First-principles data

r2SCAN+rVV10 gives germane (space group I-43m) a mass per unit volume of 1.79 g/cc and a crystal binding energy relative to isolated atoms of 2.57 eV per atom. PBE gives Pr2GeCl2 (space group P-3m1) a mass per unit volume of 4.39 g/cc and an energy above the convex hull of competing phases of -37 meV atom⁻¹. r2SCAN predicts that KPd2As2 (space group I4/mmm) has a mass per unit volume of 5.94 g/cc, a crystal binding energy relative to isolated atoms of 3.44 eV per atom and an electronic DOS g(E_F) of 0.49 per eV per atom. r2SCAN predicts that CuNaSb (space group P63/mmc) has a mass per unit volume of 4.79 g/cc, an energy above the convex hull of competing phases of 119 meV atom⁻¹, a crystal binding energy relative to isolated atoms of 2.69 eV per atom and an electronic DOS g(E_F) of 0.67 per eV per atom. r2SCAN+D3 predicts that SbAsF8 (space group P1) has a mass per unit volume of 3.78 g/cc and an energy above the convex hull of competing phases of 15 meV atom⁻¹. r2SCAN predicts that NiFe (space group I41/amd) has a mass per unit volume of 8.44 g/cc, an energy above the convex hull of competing phases of 47 meV atom⁻¹, a crystal binding energy relative to isolated atoms of 4.72 eV per atom and an electronic DOS g(E_F) of 0.83 per eV per atom. As measured, NiFe (tetrataenite, P4/mmm) has a density of 8.28 g/cm³. r2SCAN predicts that AlCdFe3B3 (space group Pmmn) has a mass per unit volume of 6.91 g/cc, an energy above the convex hull of competing phases of 43 meV atom⁻¹, a crystal binding energy relative to isolated atoms of 4.87 eV per atom and an electronic DOS g(E_F) of 0.26 per eV per atom. r2SCAN+U predicts that MnBa2SiO6 (space group P21/m) has a mass per unit volume of 5.24 g/cc and an energy above the convex hull of competing phases of 53 meV atom⁻¹. r2SCAN predicts that TaSr2SbO6 (space group I4/m) has a mass per unit volume of 6.64 g/cc, an energy above the convex hull of competing phases of 172 meV atom⁻¹ and a crystal binding energy relative to isolated atoms of 5.81 eV per atom. r2SCAN+U gives KCoO2 (space group P4/nmm) a mass per unit volume of 3.78 g/cc. Measurements on KCoO2 (P4/nmm) find a density of 3.65 g/cm³ (tetragonal, powder, directly measured, not X-ray density). r2SCAN predicts that HfAg3KS4 (space group P-43m) has a mass per unit volume of 4.52 g/cc and a crystal binding energy relative to isolated atoms of 4.00 eV per atom. r2SCAN+U predicts that Na2VCl4 (space group Cmmm) has a mass per unit volume of 2.36 g/cc and an energy above the convex hull of competing phases of 2 meV atom⁻¹. r2SCAN+rVV10 gives B2As4O9 (space group P63) a mass per unit volume of 3.41 g/cc, an energy above the convex hull of competing phases of 95 meV atom⁻¹ and a crystal binding energy relative to isolated atoms of 5.00 eV per atom. r2SCAN gives Ru2TaTi (space group Fm-3m) a mass per unit volume of 11.87 g/cc, a crystal binding energy relative to isolated atoms of 6.92 eV per atom and an electronic DOS g(E_F) of 0.783 per eV per atom. r2SCAN gives triclinic magnesium pyrovanadate a mass per unit volume of 3.29 g/cc, an energy above the convex hull of competing phases of 9 meV atom⁻¹ and a crystal binding energy relative to isolated atoms of 5.74 eV per atom. In experiments on it, the density is 3.26 g/cm³ (triclinic, calculated from unit cell, X-ray). r2SCAN+rVV10 gives Mo3W3Rb2Te6 (space group P-6) a mass per unit volume of 7.61 g/cc, an energy above the convex hull of competing phases of -2 meV atom⁻¹ and a crystal binding energy relative to isolated atoms of 4.77 eV per atom. r2SCAN predicts that LaNb2Ga4 (space group I4/mmm) (no spin) has a mass per unit volume of 7.57 g/cc, a crystal binding energy relative to isolated atoms of 4.50 eV per atom and an electronic DOS g(E_F) of 0.57 per eV per atom. r2SCAN gives FeBaO3 (space group R3m) a mass per unit volume of 6.16 g/cc, an energy above the convex hull of competing phases of -64 meV atom⁻¹ and a crystal binding energy relative to isolated atoms of 5.31 eV per atom. Experimentally, FeBaO3 (perovskite type) has a density of 6.303 g/cm³ (X-ray cell volume). r2SCAN gives Ru3LuB (space group Pm-3m) a mass per unit volume of 11.38 g/cc, a crystal binding energy relative to isolated atoms of 6.22 eV per atom and an electronic DOS g(E_F) of 1.32 per eV per atom. r2SCAN predicts that BeAlB (space group P-3m1) has a mass per unit volume of 2.54 g/cc, an energy above the convex hull of competing phases of 22 meV atom⁻¹ and an electronic DOS g(E_F) of 0.06 per eV per atom. r2SCAN gives PtUAs (space group P63/mmc) a mass per unit volume of 13.40 g/cc and an electronic DOS g(E_F) of 0.644 per eV per atom. r2SCAN predicts that IrNi5Co (space group Cm) has a mass per unit volume of 11.52 g/cc, an energy above the convex hull of competing phases of 14 meV atom⁻¹, a crystal binding energy relative to isolated atoms of 5.02 eV per atom and an electronic DOS g(E_F) of 0.96 per eV per atom. r2SCAN+U gives scandium niobate (space group Cm) a mass per unit volume of 4.05 g/cc. r2SCAN predicts that MgFe2CrO6 (space group Pna21) has a mass per unit volume of 4.58 g/cc and a crystal binding energy relative to isolated atoms of 5.21 eV per atom. r2SCAN+U+rVV10 predicts that VO3H3 (space group Cc) has a mass per unit volume of 3.27 g/cc. r2SCAN+D4 gives β-AgI (space group P63mc) a mass per unit volume of 5.58 g/cc and an energy above the convex hull of competing phases of 9 meV atom⁻¹. In the lab, it shows a density of 5.67 g/cm³ (β, wurtzite). r2SCAN predicts that Co2LaNaO6 (space group I222) has a mass per unit volume of 5.89 g/cc, an energy above the convex hull of competing phases of 139 meV atom⁻¹, a crystal binding energy relative to isolated atoms of 4.97 eV per atom and an electronic DOS g(E_F) of 0.25 per eV per atom. r2SCAN+rVV10 gives Mn2Cl5 (space group C2/m) a mass per unit volume of 3.00 g/cc, an energy above the convex hull of competing phases of 21 meV atom⁻¹ and a crystal binding energy relative to isolated atoms of 3.43 eV per atom. PBE gives IrDySb (space group Pnma) a mass per unit volume of 12.30 g/cc, an energy above the convex hull of competing phases of -25 meV atom⁻¹ and an electronic DOS g(E_F) of 0.50 per eV per atom. r2SCAN predicts that Os2NiNb (space group Cmcm) has a mass per unit volume of 15.78 g/cc, a crystal binding energy relative to isolated atoms of 7.04 eV per atom and an electronic DOS g(E_F) of 0.51 per eV per atom. r2SCAN gives Zn2Np (space group P6/mmm) a mass per unit volume of 11.08 g/cc, an energy above the convex hull of competing phases of -62 meV atom⁻¹, a crystal binding energy relative to isolated atoms of 2.69 eV per atom and an electronic DOS g(E_F) of 0.33 per eV per atom. PBEsol gives SnSiO3 (space group R-3) a mass per unit volume of 4.802 g/cc, an average nearest-neighbor distance ⟨d_NN⟩ of 1.854 Å, a cell parameter a of 4.723 Å, a c-axis lattice parameter of 20.92 Å and an average distance from the Sn site to its 6 nearest neighbors of 2.666 Å.